r2SCAN + spin-orbit coupling predicts that SrCaPCl in P3m1 has an energy separation of the spin-split valence bands of 0.00 meV and a CB spin splitting of 0.00 meV.
r2SCAN + spin-orbit coupling predicts that K2Li2ThS4 in C2/m has an energy separation of the spin-split valence bands of 0.00 meV, a valence-band spin-splitting coefficient α of 0.00 eV Å, a CB spin splitting of 0.00 meV and a conduction band spin splitting parameter αc of 0.00 eV Å.